First-principles data

PBEsol+U predicts that rutile TiO2 (P42/mnm) has a volume of the unit cell (Z = 2) of 63.65 Å³. BEEF-vdW predicts that Ru3Nb2Al (P4/mmm) has a volume of the unit cell (Z = 1) of 91.57 Å³ and a volume per atom of 15.26 Å³. SCAN+rVV10 predicts that rhombohedral graphite (C) (R-3m) has a conventional cell volume (hexagonal axes) of 52.39 Å³ and a number of atoms in the cell of 6. HSE06 predicts that Zn2P2S6 (C2/m) has a conventional cell volume (20 atoms) of 451.8 Å³. r²SCANh gives Al6GaAuLa8O24 (P-1) a conventional cell volume of 456.8 Å³ and a number of formula units Z of 1. r²SCAN predicts that AuAgLa2O6 (C2/m) has a unit cell volume of 304.4 Å³ and a number of formula units Z of 2. r²SCAN predicts that RuGa2O5 (P-1) has a unit cell volume (32 atoms) of 353.9 Å³. PBEsol predicts that Mg26O25 (Pmmm) has a volume of the conventional unit cell (Z = 1) of 569.7 Å³ and a volume per atom of 11.17 Å³. PBE+D3 predicts that S4Cl8O4 (C2) has a conventional cell volume of 773.1 Å³ and a number of atoms in the cell of 32. PBEsol predicts that NaAlSi (P63/mmc) has a unit-cell volume of 137.4 Å³ and a number of atoms in the cell of 6. LDA predicts that SnBe4Li8Ge3 (P-43m) has a unit-cell volume of 196.3 Å³, a number of atoms in the cell of 16 and a volume per atom of 12.27 Å³. r²SCAN predicts that Hg2Pb3S5 (Cmcm) has a unit cell volume of 1074 Å³ and a number of atoms in the cell of 40. r²SCAN+D3(BJ)-ATM gives C16H24Cl2N2O4 (P-1) a unit-cell volume (Z = 1) of 410.9 Å³. r²SCAN gives NaTeAsO5 (P-1) a unit cell volume (Z = 2) of 230.3 Å³. MACE-MPA-0 (machine-learned potential) gives Cu3V (P4/mmm) a cell volume V (4 atoms) of 49.26 Å³ and a volume per atom of 12.31 Å³. r²SCAN gives Mg3N2 (C2/m) a unit cell volume of 247.4 Å³ and a number of formula units Z of 4.